Simulation summary

rhombohedral Ge<sub>4</sub>As<sub>2</sub>Te<sub>7</sub>(0001) covered by tetragonal TiAl<sub>3</sub>(101) | r²SCAN+rVV10 (remark: this method failed a lab check: work of separation) | W<sub>sep</sub>: 1.36 J m⁻²
Cmcm Ca3VN3(100) on P42/nmc HfO2(001) | r²SCAN+rVV10 | W<sub>sep</sub>: 1.61 J m⁻² | shortest nearest-neighbour distance across the interface: 2.03 Å | interfacial dipole shift: -2.09 eV